First-principles data

compound & space group & theory & result \\
\hline
GaPd & P2$_1$3 & r2SCAN meta-GGA & unit cell volume 118.0 Å³; number of formula units Z 4; volume per atom 14.75 Å³ \\
CrRb$_3$F$_6$ & Fm$\bar{3}$m & r2SCAN+U & unit cell volume (40 atoms) 737.2 Å³ \\